DFT results

When Co5Al3 (P3m1) (on the lattice of Cu5Al3) is calculated with PBEsol+DMFT, the electronic heat capacity coefficient γ is 107.04 mJ/(mol K²).

When AuTa3 (P4/mmm, tetragonal) is calculated with GGA-PBEsol, the lowest optical phonon at the zone centre (negative if imaginary) is 104.7 cm⁻¹, the mean linear thermal expansion coefficient at 300 K is 7.537 10⁻⁶/K, the mean Grüneisen parameter at 300 K is 2.031, the heat capacity at constant pressure at 300 K is 100.68 J/(mol K) and the entropy at 298.15 K is 166.72 J/(mol K).

We ran r²SCAN on La2CoB10 (Pbam) and found that its energy above hull is 0.0 meV/atom, its cohesive energy is 6.35 eV/atom, its states at Fermi level is 0.21 per eV per atom, its unenhanced Sommerfeld coefficient is 6.4 mJ/(mol K²) and its density is 5.46 g/cm³.

When AlAuY (Pnma, orthorhombic) is calculated with r²SCAN, the vibrational entropy (50 K) is 14.1 J/(mol K), the vibrational entropy (100 K) is 41.4 J/(mol K), the vibrational entropy (200 K) is 82.5 J/(mol K), the vibrational entropy (298 K) is 109.8 J/(mol K), the vibrational entropy (600 K) is 160.5 J/(mol K) and the vibrational entropy (1000 K) is 198.6 J/(mol K).

We ran r²SCAN on GeNiV2 (P4/mmm, tetragonal) and found that its energy above hull is 16 meV/atom, its cohesive energy is 4.82 eV/atom, its states at Fermi level is 0.47 per eV per atom, its unenhanced Sommerfeld coefficient is 4.40 mJ/(mol K²) and its density is 7.58 g/cm³.

We ran r²SCAN on B2 CuPd (Pm-3m, cubic) and found that its energy above hull is 0.0 meV/atom, its cohesive energy is 4.12 eV/atom, its states at Fermi level is 0.55 per eV per atom, its unenhanced Sommerfeld coefficient is 2.62 mJ/(mol K²) and its density is 10.67 g/cm³.

We ran r²SCAN on HfIrZr2 (I-42m, tetragonal) and found that its energy above hull is 33 meV/atom, its cohesive energy is 6.79 eV/atom, its states at Fermi level is 0.96 per eV per atom, its unenhanced Sommerfeld coefficient is 9.04 mJ/(mol K²), its density is 11.15 g/cm³ and its formation energy with spin-orbit coupling is -0.582 eV/atom.

We ran r2SCAN+rVV10 on AuCs6H4 (Cmcm, orthorhombic) and found that its energy above hull is 44 meV/atom, its cohesive energy is 1.86 eV/atom, its states at Fermi level is 0.39 per eV per atom, its unenhanced Sommerfeld coefficient is 10.1 mJ/(mol K²), its density is 4.29 g/cm³ and its formation energy with spin-orbit coupling is -0.230 eV/atom.

We ran PBEsol+DMFT on CoCu3Sc4 (P4/mmm, tetragonal) and found that its electronic heat capacity coefficient γ is 19.456 mJ/(mol K²).

We ran PBEsol+DMFT on CoCu3Ni4 (P4/mmm, tetragonal) and found that its electronic heat capacity coefficient γ is 97.60 mJ/(mol K²).

We ran r²SCAN on Zn2TiO4 (P4322) and found that its isochoric heat capacity (50 K) is 20.3 J/(mol K), its isochoric heat capacity (100 K) is 56.0 J/(mol K), its isochoric heat capacity (200 K) is 109.2 J/(mol K), its isochoric heat capacity (298 K) is 136.5 J/(mol K), its isochoric heat capacity (600 K) is 163.1 J/(mol K) and its isochoric heat capacity (1000 K) is 170.1 J/(mol K). Experiment gives Zn2TiO4 (Fd-3m) a heat capacity of 32.821 cal/(mol K) (298 K).

When Am2Fe2O3Se2 (I4/mmm, tetragonal) is calculated with r²SCAN, the energy above hull is 61 meV/atom, the cohesive energy is 5.00 eV/atom, the states at Fermi level is 0.56 per eV per atom, the unenhanced Sommerfeld coefficient is 11.88 mJ/(mol K²), the density is 8.97 g/cm³ and the formation energy with spin-orbit coupling is -1.985 eV/atom.